## Fe4Ni5 (I4/mmm)
r²SCAN results
energy above hull: 30 meV/atom
cohesive energy: 4.74 eV/atom
states at Fermi level: 0.98 per eV per atom
unenhanced Sommerfeld coefficient: 20.88 mJ/(mol K²)
density: 8.52 g/cm³

## AsTeSe4 (C2/m)
r²SCAN+rVV10 results
energy above hull: 70 meV/atom
cohesive energy: 2.72 eV/atom
states at Fermi level: 0.45 per eV per atom
unenhanced Sommerfeld coefficient: 6.36 mJ/(mol K²)
density: 5.73 g/cm³
formation energy with spin-orbit coupling: 0.011 eV/atom

## AgF$_{12}$Os$_{2}$ (P$\bar{1}$)
r²SCAN+rVV10 results
energy above hull: 0.0 meV/atom
cohesive energy: 3.95 eV/atom
states at Fermi level: 0.29 per eV per atom
unenhanced Sommerfeld coefficient: 10.5 mJ/(mol K²)
density: 5.77 g/cm³
formation energy with spin-orbit coupling: -1.892 eV/atom

## LaPdSb$_{2}$ (P4/nmm)
r²SCAN+rVV10 results
energy above hull: 10 meV/atom
cohesive energy: 4.56 eV/atom
states at Fermi level: 0.68 per eV per atom
unenhanced Sommerfeld coefficient: 6.44 mJ/(mol K²)
density: 7.93 g/cm³
formation energy with spin-orbit coupling: -0.988 eV/atom

## Mg3In3Sn2 (Pmmm)
r²SCAN results
energy above hull: 81 meV/atom
cohesive energy: 2.42 eV/atom
states at Fermi level: 0.40 per eV per atom
unenhanced Sommerfeld coefficient: 7.52 mJ/(mol K²)
density: 5.68 g/cm³
formation energy with spin-orbit coupling: -0.066 eV/atom

## AgCaInY (F$\bar{4}$3m)
r²SCAN results
energy above hull: 7 meV/atom
cohesive energy: 3.33 eV/atom
states at Fermi level: 0.57 per eV per atom
unenhanced Sommerfeld coefficient: 5.36 mJ/(mol K²)
density: 5.66 g/cm³

## Fe2Ga2S5 (P63/mmc)
r²SCAN+rVV10 results
energy above hull: 41 meV/atom
cohesive energy: 4.14 eV/atom
states at Fermi level: 0.56 per eV per atom
unenhanced Sommerfeld coefficient: 11.88 mJ/(mol K²)
density: 4.03 g/cm³

## Fe$_{2}$NiPt (I4/mmm)
r²SCAN results
energy above hull: 7 meV/atom
cohesive energy: 5.15 eV/atom
states at Fermi level: 0.61 per eV per atom
unenhanced Sommerfeld coefficient: 5.76 mJ/(mol K²)
density: 12.04 g/cm³
formation energy with spin-orbit coupling: -0.235 eV/atom